compound	symmetry	method	result
Al2CuSbSe2	I-4m2	PBEsol	conventional cell volume (Z = 2) 286.7 Å³
orthorhombic BaBr2	-	AM05	cell volume V 408.4 Å³; number of atoms in the cell 12
IrKPd3Te5	R3m	r2SCAN+rVV10	unit cell volume (hexagonal axes) 720.9 Å³; number of formula units Z 3
FeSc4Te	C2/c	MACE-MPA-0 (machine-learned potential)	unit cell volume 532.5 Å³; number of atoms in the cell 24